PbNbS2 [P63/mmc] | r²SCAN | average volume per atom 21.0 Å³/atom
orthorhombic NaRuO3 [Pnna, #52] | r²SCAN | average volume per atom 11.6 Å³/atom
Li2MgI4 [I-42m] | r2SCAN+rVV10 | volumetric mass density 3.65 g/cm³ | energy above the convex hull of competing phases 33 meV/atom | atomization energy per atom 2.83 eV/atom
MgPd2Sn [P63/mmc] | r²SCAN | net spin moment 0.00 Bohr magnetons per atom
Zr3In4 [P4/mbm] | r²SCAN | volumetric mass density 7.31 g/cm³ | energy above the convex hull of competing phases 183 meV/atom | atomization energy per atom 4.05 eV/atom | density of states at the Fermi energy 0.79 per eV per atom
tetragonal TiW2Cu [P4/nmm, #129] | r²SCAN | E_form -0.11 eV/atom
orthorhombic (BrCl)(ICl) [Aem2, #39] | r2SCAN+D4 | volumetric mass density 3.61 g/cm³ | energy above the convex hull of competing phases 112 meV/atom
alpha-PbSnF4 [P4/nmm, #129] | r²SCAN | electronic dielectric constant 3.70
VP2O7 [P21/c] | PBE+U | E_form -2.45 eV/atom
rhombohedral Mg3N2 [R-3c, #167] | r²SCAN | average volume per atom 12.0 Å³/atom
hexagonal K2Mg3AgSb3 [P-6, #174] | r²SCAN | energy above the convex hull of competing phases 50 meV/atom | atomization energy per atom 2.48 eV/atom
SiC3 [P-4m2] | PET-MAD-S 1.6 (machine-learned potential) (remark: doubtful: the cell and its end members may not have kept one structure) | alloy formation energy referenced to the Fd-3m phases of carbon and silicon 379.0 meV/atom